Simulation summary

Task: estimate the PBEsol result for ZnFeLa2O6 (space group R-3, rhombohedral).
Answer: wavenumber of the lowest-lying optical phonon at the Brillouin zone centre (negative if imaginary) 56.83 1/cm

Task: estimate the r2SCAN result for Ca2OTe (space group I-42d, tetragonal).
Answer: wavenumber of the lowest-lying optical phonon at the Brillouin zone centre (negative if imaginary) 73.62 1/cm